Computed values

- Li2ZrMoO6 (space group R-3, rhombohedral): SevenNet-l3i5 (machine-learned potential) conventional cell volume (hexagonal axes) 338.4 Å³, number of formula units Z 3
- magnesium tetraboride (MgB4) (space group Pnma, orthorhombic): HSEsol conventional cell volume 175.0 Å³, number of formula units Z 4
- La4CNTeCl3 (space group R3m, rhombohedral): r2SCAN+D4 conventional cell volume (hexagonal axes) 817.8 Å³, number of atoms in the cell 30
- Ru2Au2CdGe (space group P-6m2): MACE-MPA-0 (machine-learned potential) conventional cell volume (Z = 1) 98.40 Å³
- rhombohedral elemental antimony: SevenNet-0 (machine-learned potential) conventional cell volume (hexagonal axes) 192.5 Å³, number of atoms in the cell 6, volume per atom 32.08 Å³
- Ru2Ni3Al3Si2 (space group Amm2): MACE-MPA-0 (machine-learned potential) conventional cell volume (Z = 2) 244.7 Å³
- AuAgPdSn (space group P3m1, trigonal): SevenNet-l3i5 (machine-learned potential) conventional cell volume 86.46 Å³, number of atoms in the cell 4
- YGa3N4 (space group Pmm2, orthorhombic): r²SCAN conventional cell volume 103.2 Å³, number of formula units Z 1
- SrAuCuGe2 (space group I-4m2): PBEsol conventional cell volume (10 atoms) 195.1 Å³, volume per atom 19.51 Å³
- dimolybdenum pentoxide (Mo2O5) (space group C2/c, monoclinic): r2SCAN+U conventional cell volume (Z = 4) 429.2 Å³, volume per atom 15.33 Å³
- ZrTa2Pd3Zn6 (space group Imm2, orthorhombic): PET-MAD-S 1.6 (machine-learned potential) conventional cell volume 367.6 Å³, number of atoms in the cell 24
- Hf3NbN4 (space group Pmmm, orthorhombic): HSE06 conventional cell volume (8 atoms) 90.62 Å³
- Mg3BiClI2 (space group Pm, monoclinic): B1WC conventional cell volume (7 atoms) 253.4 Å³
- B3 beryllium monosulfide: vdW-DF-cx conventional cell volume (Z = 4) 115.1 Å³
- YRh3 (space group P6_3/mmc, hexagonal): r²SCAN conventional cell volume (24 atoms) 410.4 Å³
- Sn3SSe5 (space group Cm): r2SCAN+D3(BJ) conventional cell volume (Z = 2) 464.3 Å³